Simulation summary

CoAl6 (Cmcm); derived from r²SCAN and from the RPA on formation and cohesion (on r²SCAN's orbitals); formation energy difference (RPA − DFT): -0.016 eV/atom
Mo2Cr3C2 (#12); r²SCAN; average QTAIM atomic volume of Mo: 13.7 Å³; average QTAIM atomic volume of Cr: 9.2 Å³; average QTAIM atomic volume of C: 9.2 Å³
orthorhombic Ca3AsN; r²SCAN+rVV10; ΔEf: -1.3 eV/atom
CaLa2Te4 (#10); r²SCAN+rVV10; per-atom electron population of the occupied La(5d) states: 1.9; per-atom electron population of the occupied La(4f) states: 0.2; barycentre of the filled part of the La 4f band referenced to the valence band edge Ev: -1.00 eV; per-atom electron population of the occupied Te(5s) states: 1.8; barycentre of the filled part of the Te 5s band referenced to the valence band edge Ev: -10.00 eV; per-atom electron population of the occupied Te(5p) states: 4.8
InAl2P3 (#9), P-on-Al antisite defect, Wyckoff position 4a (0.0, 0.42, 1); HSE; double donor level (+2/+1) above Ev: 1.32 eV; double donor level (+2/+1) below Ec: 1.00 eV; donor level (+1/0) above Ev: 1.41 eV; donor level (+1/0) below Ec: 0.91 eV; acceptor level (0/-1) above Ev: 2.23 eV; acceptor level (0/-1) below Ec: 0.09 eV
Ca3AsBrCl2 (#123); BEEF-vdW; θD from the mean sound velocity: 313.9 K
α-quartz SiO2 (#154), C-for-Si substitution; PBE0; donor level (+1/0) above Ev: 1.20 eV
Cs2KYNb2O8 (P3m1); mTASK (remark: doubtful); hole effective mass (harmonic mean over directions): 3.999 m0
AlPO3Se (#1); GGA-PBEsol; volume per atom: 18 Å³ per atom
Hg2ZnSe3 (#9); r²SCAN+rVV10; bulk modulus B0: 58 GPa
YIrZn4 (#216); r²SCAN; volume per atom: 15 Å³ per atom
Mg2NiIn2 (#72); r²SCAN; resistivity × MFP, worst axis: 16.4 ×10⁻¹⁶ Ω m²
BaRhAl4 (Pmma); r²SCAN; minimum Rh–Al interatomic distance: 2.36 Å; minimum Ba–Rh interatomic distance: 3.39 Å
Ta2V3Mn (#166); r²SCAN; unscreened plasma energy of the conduction electrons: 3.92 eV; smallest eigenvalue of the unscreened plasma frequency tensor: 3.73 eV; lowest plasmon energy: 21.51 eV; absorptance averaged over the solar spectrum in the opaque limit: 39 %; T_vis of a 10 nm film: 10 %; hyperbolic bandwidth: 0.00 eV
BaPt2In5 (#71); r²SCAN; per-atom electron population of the occupied Ba(5p) states: 6.0; barium 5p band centre (filled states only, Fermi level at zero): -13.79 eV; per-atom electron population of the occupied Pt(5d) states: 9.1; platinum 5d band centre (filled states only, Fermi level at zero): -3.38 eV; per-atom electron population of the occupied In(5s) states: 1.2; indium 5s band centre (filled states only, Fermi level at zero): -5.66 eV
LaPdAl3 (Pnma); r²SCAN; per-atom electron population of the occupied La(5d) states: 2.4; lanthanum 5d band centre (filled states only, Fermi level at zero): -1.88 eV; per-atom electron population of the occupied La(4f) states: 0.1; lanthanum 4f band centre (filled states only, Fermi level at zero): -1.42 eV; per-atom electron population of the occupied Pd(4d) states: 9.3; palladium 4d band centre (filled states only, Fermi level at zero): -4.20 eV